First-principles data

| compound | symmetry | method | result |
|---|---|---|---|
| InAl3P4 | No. 8 | DFT (r2SCAN) | unit-cell volume (16 atoms) 347.6 Å³ |
| In4GaSb2As3 | Cm | DFT-PBEsol | volume of the unit cell 589.3 Å³; number of atoms in the cell 20; volume per atom 29.47 Å³ |